[r²SCAN] CaMg3Zn3 (P21/m): resistivity times mean free path along worst axis = 21.6 ×10⁻¹⁶ Ω m²
[r²SCAN] orthorhombic intermetallic Li6CdIn (Amm2, No. 38): resistivity times mean free path along worst axis = 23.6 ×10⁻¹⁶ Ω m²
[r²SCAN] orthorhombic hafnium vanadium phosphide (HfVP) (Pnma, No. 62): resistivity times mean free path along worst axis = 26.8 ×10⁻¹⁶ Ω m²
[r²SCAN] tetragonal intermetallic ScHfZn (I4mm, No. 107): resistivity times mean free path along worst axis = 34.5 ×10⁻¹⁶ Ω m²